* orthorhombic BaAlCuS3 (space group Cmcm, No. 63): DFT-PBEsol calculated direct band gap 0.767 eV
* tetragonal Ba3In2O6 (space group I4/mmm, No. 139): DFT (LDA) calculated direct band gap 1.406 eV
* tetragonal ScAlN2 (space group P4/mmm, No. 123), under 1.5 GPa: hybrid DFT (HSE06) calculated direct band gap 1.807 eV
* triclinic Ba4Si2N4Br2ICl (space group P1, No. 1): B3LYP calculated direct band gap 4.189 eV